Simulation summary

Formula, Symmetry, Theory, Average LO phonon energy [meV]
Er2BaSe4, Pnma, r2SCAN+rVV10 and r2SCAN, 25
CdMgS2, Cm, r2SCAN, 41
BiSbTeSe2, R3m, r2SCAN+rVV10 and r2SCAN, 18
RbNdTe2, R-3m, r2SCAN+rVV10 and r2SCAN, 19
Cu3Y3Sb4, I-43d, r2SCAN, 18
CuLaSeS, P21/c, r2SCAN, 26
CdMgSe2, Cm, r2SCAN+rVV10 and r2SCAN, 31
Ni4TiZr2Sb4, I-42m, r2SCAN, 32
ZrTeSe4, P2/m, r2SCAN+rVV10 and r2SCAN, 23
Sn2SeS, Pmc21, r2SCAN+rVV10 and r2SCAN, 25
Sn2ZnBeAs4, I-4, r2SCAN, 29
TaLaBa2O6, R-3, r2SCAN, 62
lanthanum oxyselenide, I4/mmm, r2SCAN, 38
Sb8Se3S9, P-1, r2SCAN+rVV10 and r2SCAN, 24
silicon monotelluride, Cm, r2SCAN+rVV10 and r2SCAN, 19
cobalt phosphoselenide, Pbca, r2SCAN, 49
AgLa3SiS7, P63, r2SCAN, 33
MgLa2SiO6, R-3, r2SCAN, 67
delta-germanium(IV) sulfide, -, r2SCAN+rVV10 and r2SCAN, 41
SiSeS, Ima2, r2SCAN+rVV10 and r2SCAN, 60
barium diselenide, C2/c, r2SCAN+rVV10 and r2SCAN, 16
Ag2In2GeS6, Cc, r2SCAN, 24
Ba2SeS, I41/amd, r2SCAN+rVV10 and r2SCAN, 26